{"formula": "triclinic K2SeSO5", "sg": "P1, No. 1", "xc": "r2SCAN+rVV10", "volume of the conventional unit cell (Z = 1) [Å³]": 160.1}